Ti2VRu (P4/mmm) by DFT (r2SCAN) -> E_hull 0.0 meV per atom, crystal binding energy relative to isolated atoms 5.54 eV/atom, DOS at the Fermi level 0.70 per eV per atom, unrenormalized Sommerfeld coefficient γ_0 6.64 mJ/(mol K²), ρ_calc 6.77 g/cc
YTaGa (P4/nmm) by DFT (r2SCAN) -> E_hull 82 meV per atom, crystal binding energy relative to isolated atoms 5.40 eV/atom, DOS at the Fermi level 0.36 per eV per atom, unrenormalized Sommerfeld coefficient γ_0 2.52 mJ/(mol K²), ρ_calc 8.63 g/cc, formation energy E_f calculated with spin–orbit coupling (SOC) -0.429 eV/atom
Y2IrGeSi (C2/m) by DFT (r2SCAN) -> E_hull 25 meV per atom, crystal binding energy relative to isolated atoms 5.85 eV/atom, DOS at the Fermi level 0.40 per eV per atom, unrenormalized Sommerfeld coefficient γ_0 4.70 mJ/(mol K²), ρ_calc 7.82 g/cc, formation energy E_f calculated with spin–orbit coupling (SOC) -1.064 eV/atom
La3Rh2PtIn3 (P-62m) by DFT (r2SCAN) -> E_hull 26 meV per atom, crystal binding energy relative to isolated atoms 4.85 eV/atom, DOS at the Fermi level 0.55 per eV per atom, unrenormalized Sommerfeld coefficient γ_0 11.79 mJ/(mol K²), ρ_calc 9.13 g/cc, formation energy E_f calculated with spin–orbit coupling (SOC) -0.894 eV/atom
Rb5RuO4 (P4/nmm) by r²SCAN+rVV10 -> E_hull 54 meV per atom, crystal binding energy relative to isolated atoms 3.45 eV/atom, DOS at the Fermi level 0.57 per eV per atom, unrenormalized Sommerfeld coefficient γ_0 13.4 mJ/(mol K²), ρ_calc 2.91 g/cc
fluorite-type PrH2 by DFT (r2SCAN) -> E_hull 0.0 meV per atom, DOS at the Fermi level 0.26 per eV per atom, unrenormalized Sommerfeld coefficient γ_0 1.83 mJ/(mol K²), ρ_calc 5.53 g/cc; vs experimental value: density = 5.65 g/cm³
La4IrPtSe2 (P2/m) by r²SCAN+rVV10 -> E_hull 43 meV per atom, crystal binding energy relative to isolated atoms 6.10 eV/atom, DOS at the Fermi level 0.70 per eV per atom, unrenormalized Sommerfeld coefficient γ_0 13.20 mJ/(mol K²), ρ_calc 8.21 g/cc, formation energy E_f calculated with spin–orbit coupling (SOC) -1.577 eV/atom
Sr3Zn7Ga4 (C2/m) by DFT (r2SCAN) -> E_hull 88 meV per atom, crystal binding energy relative to isolated atoms 2.24 eV/atom, DOS at the Fermi level 0.33 per eV per atom, unrenormalized Sommerfeld coefficient γ_0 11.1 mJ/(mol K²), ρ_calc 5.90 g/cc
La4AuPTe2 (P2/m) by r²SCAN+rVV10 -> E_hull 62 meV per atom, crystal binding energy relative to isolated atoms 5.23 eV/atom, DOS at the Fermi level 0.76 per eV per atom, unrenormalized Sommerfeld coefficient γ_0 14.40 mJ/(mol K²), ρ_calc 6.91 g/cc, formation energy E_f calculated with spin–orbit coupling (SOC) -1.583 eV/atom
HfZrCu6 (R-3) by DFT (r2SCAN) -> E_hull 81 meV per atom, crystal binding energy relative to isolated atoms 4.52 eV/atom, DOS at the Fermi level 0.68 per eV per atom, unrenormalized Sommerfeld coefficient γ_0 12.80 mJ/(mol K²), ρ_calc 9.54 g/cc, formation energy E_f calculated with spin–orbit coupling (SOC) -0.096 eV/atom
Fe4Ni3 (I4/mmm) by DFT (r2SCAN) -> E_hull 73 meV per atom, crystal binding energy relative to isolated atoms 4.68 eV/atom, DOS at the Fermi level 0.94 per eV per atom, unrenormalized Sommerfeld coefficient γ_0 15.54 mJ/(mol K²), ρ_calc 8.29 g/cc
PdAu14Ga (Amm2) by DFT (r2SCAN) -> E_hull 35 meV per atom, crystal binding energy relative to isolated atoms 3.48 eV/atom, DOS at the Fermi level 0.31 per eV per atom, unrenormalized Sommerfeld coefficient γ_0 11.5 mJ/(mol K²), ρ_calc 17.65 g/cc, formation energy E_f calculated with spin–orbit coupling (SOC) -0.049 eV/atom